{"formula": "Dy4NiRh3", "sg": "Pmmm", "xc": "r²SCAN", "cell volume V (Z = 1) [Å³]": 155.4}
{"formula": "Pd2HfGa", "sg": "Fm-3m", "xc": "OFR2", "cell volume V [Å³]": 255.2, "number of atoms in the cell": 16}
{"formula": "Ag3PO4", "sg": "I-42m", "xc": "GGA-PBEsol", "cell volume V (16 atoms) [Å³]": 224.2}
{"formula": "NbBS", "sg": "R3m", "xc": "r2SCAN+rVV10", "cell volume V (hexagonal axes) [Å³]": 251.6, "number of formula units Z": 6}
{"formula": "CoTeSe", "sg": "Pbca", "xc": "r²SCAN", "cell volume V [Å³]": 471.8, "number of atoms in the cell": 24}
{"formula": "PtAu", "sg": "P-6m2", "xc": "MACE-MPA-0 (machine-learned potential)", "cell volume V (Z = 1) [Å³]": 33.63}
{"formula": "Rb2LiCoF6", "sg": "P6_3mc", "xc": "r2SCAN+U", "cell volume V [Å³]": 281.6, "number of formula units Z": 2}
{"formula": "gallium monochloride (GaCl)", "sg": "Cmcm", "xc": "PET-OMat-S+D3(BJ) (machine-learned potential)", "remark": "doubtful: it relaxed to a cell whose proportions differ from the given one's by over 8%", "cell volume V (Z = 4) [Å³]": 210.8}
{"formula": "Ni3Sb2S2", "sg": "C2/m", "xc": "r2SCAN+rVV10", "cell volume V (Z = 4) [Å³]": 476.8}
{"formula": "BAs", "sg": "Fm-3m", "xc": "PET-OMAD-S (machine-learned potential)", "cell volume V [Å³]": 95.59, "number of atoms in the cell": 8, "volume per atom [Å³]": 11.95}
{"formula": "Ba2InSi3", "sg": "Cm", "xc": "GGA-PBEsol", "cell volume V [Å³]": 320.6, "number of formula units Z": 2}
{"formula": "β-copper(I) thiocyanate", "sg": "R3m", "xc": "HSE", "cell volume V (hexagonal axes, Z = 3) [Å³]": 215.4}